* TlSeO3F in P21/m: SevenNet-l3i5 (machine-learned potential) cell volume V 206.3 Å³, number of formula units Z 2
* rhombohedral Co-Ag-Sn compound Co₃Ag₃Sn₂ in R3m: LDA (remark: doubtful) conventional cell volume (hexagonal axes) 358.4 Å³, number of atoms in the cell 24
* tetragonal TiRh: GGA-PBE unit cell volume 29.96 Å³, number of atoms in the cell 2
* monoclinic Mg₄VO₅ (magnesium vanadium oxide) in C2/m: r2SCAN+U volume of the conventional unit cell 189.2 Å³, number of atoms in the cell 20, volume per atom 9.460 Å³